DFT results

| formula | symmetry | system | theory | level position above the VBM [eV] | lattice distortion energy [eV] | migration barrier [eV] |
|---|---|---|---|---|---|---|
| Ga$_{2}$TeS$_{4}$ | I4/m | small hole polaron | r2SCAN+rVV10 | 0.61 | 0.61 | 0.00 |